Simulation summary

PET-MAD-S 1.6 (machine-learned potential) gives BeZn2O3 (space group Imm2, #44) a volume of the conventional unit cell (Z = 2) of 119.1 Å³.
r2SCAN meta-GGA gives Ba2Sr2RhAu (space group P-4m2) a volume of the conventional unit cell of 222.3 Å³ and a number of atoms in the cell of 6.
r2SCAN meta-GGA predicts that CuPt3 (space group P4/mmm, #123) has a volume of the conventional unit cell of 57.51 Å³ and a number of atoms in the cell of 4.
DFT-LDA gives CuGaSn (space group F-43m, #216) a volume of the conventional unit cell of 216.6 Å³, a number of formula units Z of 4 and a volume per atom of 18.05 Å³.
r2SCAN+D4 predicts that ZnHg3Te4 (space group R3m, #160) has a volume of the conventional unit cell (hexagonal axes) of 798.5 Å³, a number of formula units Z of 3 and a volume per atom of 33.27 Å³.
PET-MAD-S 1.6 (machine-learned potential) gives CdAl3 (space group P-6m2, #187) a volume of the conventional unit cell of 70.28 Å³, a number of atoms in the cell of 4 and a volume per atom of 17.57 Å³.
vdW-DF2 gives scandium dioxide (ScO2) (space group I41/amd, #141) a volume of the conventional unit cell of 176.8 Å³, a number of formula units Z of 4 and a volume per atom of 14.73 Å³.
r2SCAN meta-GGA gives L10 MnGa (space group P4/mmm) a volume of the conventional unit cell of 28.24 Å³, a number of atoms in the cell of 2 and a volume per atom of 14.12 Å³.
RPBE predicts that IrCuAl (space group F-43m, #216) has a volume of the conventional unit cell (12 atoms) of 189.5 Å³.
r2SCAN+rVV10 predicts that CsMgSbS3 (space group P21/m, #11) has a volume of the conventional unit cell of 371.5 Å³ and a number of atoms in the cell of 12.
r2SCAN+rVV10 predicts that lithium tetrachlorozincate (Li2ZnCl4) (space group I-42m, #121) has a volume of the conventional unit cell (14 atoms) of 312.3 Å³ and a volume per atom of 22.31 Å³.
r2SCAN meta-GGA gives GaSb6P2As5 (space group R3m) a volume of the conventional unit cell (hexagonal axes) of 1184 Å³ and a number of formula units Z of 3.
r2SCAN+rVV10 gives Cu2HgO4 (space group P-1, #2) a volume of the conventional unit cell of 88.97 Å³, a number of formula units Z of 1 and a volume per atom of 12.71 Å³.
DFT (PBEsol) predicts that CdSbInS4 (space group I-4, #82) has a volume of the conventional unit cell of 367.6 Å³ and a number of formula units Z of 2.
PET-OMat-S (machine-learned potential) gives Cu2GaInSe4 (space group I-4, #82) a volume of the conventional unit cell of 383.4 Å³, a number of atoms in the cell of 16 and a volume per atom of 23.96 Å³.
DFT-LDA gives As2OSe2 (space group P4/nmm, #129) a volume of the conventional unit cell of 180.1 Å³ and a number of formula units Z of 2.